TcCuF₇ (space group C2/c, no. 15) was studied in DFT-r2SCAN, where its nearest neighbours (Tc–F) equals 1.83 Å and its nearest neighbours (Cu–F) equals 1.85 Å.
AgYFr₂Cl₆ (space group Fm-3m, no. 225) was studied in r2SCAN+rVV10, where its electrons per atom (filled shells, Ag 4d) equals 9.9, its band centre from the valence band top (filled shells, Ag 4d) equals -1.43 eV, its electrons per atom (filled shells, Y 4d) equals 1.7, its electrons per atom (filled shells, Cl 3p) equals 5.6 and its band centre from the valence band top (filled shells, Cl 3p) equals -2.18 eV.
Pt4Hg (space group R-3m) was studied in OFR2, where its formation energy equals 0.07 eV per atom.
Within DFT-r2SCAN, Pb₃CdS₃Se (space group R3m, no. 160) is found to have a mean electron effective mass of 0.27 electron masses.
Within DFT-r2SCAN, CoY₂La₂ (space group C2/m, no. 12) is found to have an electrons per atom (filled shells, Co 3d) of 7.9 and a band centre from the Fermi level (filled shells, Co 3d) of -1.85 eV.
Within HSEsol, Al₂ScN₃ (space group Imm2, no. 44) is found to have a theoretical smallest direct gap of 3.715 eV.
CdGdCsSe₃ (space group Cmcm, no. 63) (absolute temperature 300 K) was studied in r2SCAN+rVV10, where its frequency below which heat is carried in 100 nm grains (50%) equals 44 cm-1 and its frequency below which heat is carried in 100 nm grains (90%) equals 127 cm-1.
W₂GdKO₈ (space group C2/c, no. 15) was studied in r2SCAN+U, where its lowest optical vibration at Γ equals 76 cm⁻¹.
Mn₃Rb₂O₄ (space group C2/c, no. 15) was studied in r2SCAN+U shifted to the HSE06 gap, where its refractive index at long wavelengths equals 1.89, its electronic permittivity equals 3.56, its refractive index at 589 nm equals 1.97, its birefringence at long wavelengths equals 0.027, its birefringence at 589 nm equals 0.019 and its onset of direct absorption at 1 per μm equals 2.38 eV.
VAu₂BaSe₄ (space group I222, no. 23) (non-spin-polarized) was studied in DFT (LDA) (remark: doubtful: it includes the strain energy of another functional's geometry), where its energy relative to the ferromagnetic start equals 88.62 meV per V atom.
NpCrMn₂O₈ (space group Cmm2, no. 35) was studied in r2SCAN+U shifted to the HSE06 gap, where its theoretical onset above band gap equals 0.06 eV, its onset of direct absorption at 10 per μm equals 2.00 eV, its direct absorption at 589 nm equals 9.0 per μm and its efficiency of an ideal solar cell 0.5 μm thick by direct absorption equals 21.9 %.
Ir₂RhW (space group Ama2, no. 40) was studied in DFT-r2SCAN, where its shear modulus equals 189 GPa, its Young's modulus equals 482 GPa, its Poisson ratio equals 0.28, its density equals 19.5 g/cm³, its hydrostatic bulk modulus equals 359 GPa and its universal anisotropy index equals 0.08.
TbDyP₂O₈ (space group I-4m2, no. 119) was studied in DFT-r2SCAN, where its distance to the next valence band equals 0.04 eV.
a Sn₃Ni₄Sb(011) slab (space group Pmm2, no. 25) (terminated by Sn over 2 Ni and Sb) was studied in DFT-r2SCAN, where its work function equals 4.55 eV.
t-Na₃SbS₄ was studied in r2SCAN+rVV10, where its net magnetic moment equals 0.00 μB per atom.
Within r2SCAN+rVV10, ZnLa₃N (space group R-3c, no. 167) is found to have a states at the Fermi level of 0.27 per eV per atom.